BaSrHf2N4 (P21/m) | PET-MAD, harmonic, on a structure that the potential relaxed and DFT didn't | edge ratio ν_high/ν_low of the lowest-lying vibrational band gap predicted by an ML potential (1 for a gapless spectrum): 1.02 | zero-point vibrational energy (ZPVE) from a machine-learning interatomic potential: 53.4 meV per atom | vibrational contribution to the entropy at T = 298 K (ML potential): 207.2 J/(mol K)
Zn3ZrS5 (Pmn21) | PET-MAD, harmonic, on a structure that the potential relaxed and DFT didn't | edge ratio ν_high/ν_low of the lowest-lying vibrational band gap predicted by an ML potential (1 for a gapless spectrum): 1 | zero-point vibrational energy (ZPVE) from a machine-learning interatomic potential: 39.3 meV per atom | vibrational contribution to the entropy at T = 298 K (ML potential): 262.8 J/(mol K)
AgAuRu2Se5 (Pca21) | PET-MAD, harmonic, on a structure that the potential relaxed and DFT didn't | edge ratio ν_high/ν_low of the lowest-lying vibrational band gap predicted by an ML potential (1 for a gapless spectrum): 1 | zero-point vibrational energy (ZPVE) from a machine-learning interatomic potential: 29.4 meV per atom | vibrational contribution to the entropy at T = 298 K (ML potential): 324.0 J/(mol K)
YMgAuO3 (R3m) | PET-MAD, harmonic, on a structure that the potential relaxed and DFT didn't | edge ratio ν_high/ν_low of the lowest-lying vibrational band gap predicted by an ML potential (1 for a gapless spectrum): 1 | zero-point vibrational energy (ZPVE) from a machine-learning interatomic potential: 58.1 meV per atom | vibrational contribution to the entropy at T = 298 K (ML potential): 141.6 J/(mol K)